DFT results

Task: estimate the r2SCAN result for Ni4P4V3 (Pm, monoclinic).
Answer: conventional cell volume 136.0 Å³ and number of formula units Z 1

Q: What does PBE give for ScOs2 (P63/mmc)?
A: The conventional cell volume is 201.2 Å³, the number of atoms in the cell is 12 and the volume per atom is 16.77 Å³.